Simulation summary

orthorhombic PbPdTl (space group Fmmm) by r2SCAN meta-GGA → cell volume 555.4 Å³, number of atoms in the cell 24
LuSiGeNbO8 (space group I-4m2) by r2SCAN meta-GGA → volume of the unit cell (Z = 2) 270.2 Å³
diaspore (AlHO2) (space group Pnma) by MACE-MPA-0+D3(BJ) (machine-learned potential) → cell volume 118.8 Å³, number of atoms in the cell 16
TiB (space group Pnma) by PET-MAD-S 1.6 (machine-learned potential) → cell volume V 85.12 Å³, number of atoms in the cell 8, volume per atom 10.64 Å³
rhombohedral Cd3Hg2S2Te3 (space group R3m) by r2SCAN meta-GGA → cell volume V (hexagonal axes) 939.4 Å³, number of formula units Z 3
orthorhombic KSi7Y6 (space group Cmcm) by r2SCAN meta-GGA → cell volume (Z = 4) 1279 Å³, volume per atom 22.84 Å³
double perovskite barium zinc tungstate by PET-OMat-S (machine-learned potential) → volume of the conventional unit cell (40 atoms) 562.7 Å³, volume per atom 14.07 Å³
tetragonal CS3Sc4 (space group I4/mmm) by DFT-LDA → unit cell volume 248.7 Å³, number of formula units Z 2, volume per atom 15.54 Å³
MgCdZn2O4 (space group I-4m2) by MACE-MPA-0 (machine-learned potential) → conventional cell volume 176.6 Å³, number of atoms in the cell 16, volume per atom 11.04 Å³
cubic S4SnSr3 (space group I-43m) by r2SCAN meta-GGA → cell volume V (64 atoms) 1731 Å³, volume per atom 27.04 Å³
monoclinic BaO10V4 (space group C2/m) by r2SCAN meta-GGA → conventional cell volume (Z = 2) 390.0 Å³, volume per atom 13.00 Å³
Ir2VAl (space group Fm-3m) by DFT (PBE) → cell volume V 225.6 Å³, number of atoms in the cell 16, volume per atom 14.10 Å³
monoclinic Au3Ca4CuGa2 (space group Cm) by r2SCAN+D4+SOC → unit cell volume (20 atoms) 439.5 Å³
Ge3Si (space group C2/m) by r2SCAN meta-GGA → volume of the conventional unit cell 705.2 Å³, number of formula units Z 8
Ni2Cu3AlIn4 (space group Cm) by MACE-MPA-0 (machine-learned potential) → unit cell volume (20 atoms) 328.1 Å³, volume per atom 16.40 Å³
MgTe (space group F-43m) by r2SCAN meta-GGA → volume of the conventional unit cell (Z = 4) 269.7 Å³